Simulation summary

Q: What does DFT-r2SCAN give for Zn₄AuPd (C2/m)?
A: The principal component of the electric field gradient at the palladium site is 1.31 ×10²¹ V/m², the Pd quadrupolar asymmetry parameter ηQ is 0.83, the Pd quadrupolar coupling magnitude is 20.8 MHz, the highest ν_NQR(Pd) is 5.66 MHz, the principal component of the electric field gradient at the zinc site is 4.73 ×10²¹ V/m² and the Zn quadrupolar asymmetry parameter ηQ is 0.28.

Task: estimate the DFT-r2SCAN result for Mg₂SrBa₃ (P4/mmm).
Answer: principal component of the electric field gradient at the strontium site 0.49 ×10²¹ V/m², Sr quadrupolar asymmetry parameter ηQ 0.00, Sr quadrupolar coupling magnitude 3.63 MHz, highest ν_NQR(Sr) 0.605 MHz, principal component of the electric field gradient at the magnesium site 0.06 ×10²¹ V/m² and Mg quadrupolar asymmetry parameter ηQ 0.00

Q: What does DFT-r2SCAN give for TiNb3Sn2B2 (P3m1)?
A: The principal component of the electric field gradient at the titanium site is 2.24 ×10²¹ V/m², the Ti quadrupolar asymmetry parameter ηQ is 0.00, the Ti quadrupolar coupling magnitude is 13.4 MHz and the highest ν_NQR(Ti) is 2.87 MHz.

Q: What does DFT-r2SCAN give for AlZnIr₂Y₂ (Ibam)?
A: The principal component of the electric field gradient at the yttrium site is 2.59 ×10²¹ V/m², the Y quadrupolar asymmetry parameter ηQ is 0.09, the principal component of the electric field gradient at the zinc site is 2.14 ×10²¹ V/m², the Zn quadrupolar asymmetry parameter ηQ is 0.99, the Zn quadrupolar coupling magnitude is 6.31 MHz and the highest ν_NQR(Zn) is 1.67 MHz.

Task: estimate the r²SCAN+U result for Cr₂LiP₃O₁₀ (P2₁/m).
Answer: principal component of the electric field gradient at the lithium site -0.31 ×10²¹ V/m², Li quadrupolar asymmetry parameter ηQ 0.81, Li quadrupolar coupling magnitude 0.301 MHz, highest ν_NQR(Li) 0.166 MHz, principal component of the electric field gradient at the chromium site -5.63 ×10²¹ V/m² and Cr quadrupolar asymmetry parameter ηQ 0.23

Task: estimate the DFT-r2SCAN result for Ni₂FeTi₃ (P4/mmm).
Answer: principal component of the electric field gradient at the iron site 0.32 ×10²¹ V/m², Fe quadrupolar asymmetry parameter ηQ 0.00, principal component of the electric field gradient at the nickel site -1.12 ×10²¹ V/m², Ni quadrupolar asymmetry parameter ηQ 0.00, Ni quadrupolar coupling magnitude 4.41 MHz and highest ν_NQR(Ni) 2.20 MHz

Task: estimate the DFT-r2SCAN result for Al₃InZn₄Sr₂ (P4̄m2).
Answer: principal component of the electric field gradient at the strontium site 2.30 ×10²¹ V/m², Sr quadrupolar asymmetry parameter ηQ 0.14, Sr quadrupolar coupling magnitude 16.9 MHz, highest ν_NQR(Sr) 2.82 MHz, principal component of the electric field gradient at the indium site -5.87 ×10²¹ V/m² and In quadrupolar asymmetry parameter ηQ 0.00

Task: estimate the r²SCAN+rVV10 result for Rb₂Cs₂TeSe (P4mm).
Answer: principal component of the electric field gradient at the cesium site 3.11 ×10²¹ V/m², Cs quadrupolar asymmetry parameter ηQ 0.58, Cs quadrupolar coupling magnitude 0.258 MHz, highest ν_NQR(Cs) 0.053 MHz, principal component of the electric field gradient at the rubidium site -1.37 ×10²¹ V/m² and Rb quadrupolar asymmetry parameter ηQ 0.57

Q: What does DFT-r2SCAN give for Tc₂CdBa₃O₉ (P3̄m1)?
A: The principal component of the electric field gradient at the cadmium site is -1.96 ×10²¹ V/m², the Cd quadrupolar asymmetry parameter ηQ is 0.72, the principal component of the electric field gradient at the technetium site is 4.29 ×10²¹ V/m², the Tc quadrupolar asymmetry parameter ηQ is 0.11, the Tc quadrupolar coupling magnitude is 13.4 MHz and the highest ν_NQR(Tc) is 2.23 MHz.

Task: estimate the DFT-r2SCAN result for AlAu₃Sr₄ (Pmm2).
Answer: principal component of the electric field gradient at the aluminum site 2.18 ×10²¹ V/m², Al quadrupolar asymmetry parameter ηQ 0.69, Al quadrupolar coupling magnitude 7.72 MHz and highest ν_NQR(Al) 2.15 MHz

Task: estimate the r²SCAN+rVV10 result for TaAuCs₂S₄ (Fddd).
Answer: principal component of the electric field gradient at the cesium site 1.45 ×10²¹ V/m², Cs quadrupolar asymmetry parameter ηQ 0.40, Cs quadrupolar coupling magnitude 0.120 MHz, highest ν_NQR(Cs) 0.025 MHz and principal component of the electric field gradient at the tantalum site 2.98 ×10²¹ V/m²

Task: estimate the r²SCAN+rVV10 result for Ta₂MnHg₂Se₆ (C2/m).
Answer: principal component of the electric field gradient at the manganese site 0.20 ×10²¹ V/m², Mn quadrupolar coupling magnitude 1.64 MHz, highest ν_NQR(Mn) 0.470 MHz, principal component of the electric field gradient at the tantalum site -12.0 ×10²¹ V/m² and Ta quadrupolar asymmetry parameter ηQ 0.10